{"compound": "RbEuO2 (rubidium europium oxide)", "space_group": "R-3m, #166", "method": "DFT-HSE06", "net magnetization [Bohr magnetons per atom]": 1.50}